DFT results

## ordered Cd0.6Hg0.4S (space group #119)
CHGNet 0.3.0+D3(BJ) (machine-learned potential) results
cell volume V: 511.0 Å³
number of atoms in the cell: 20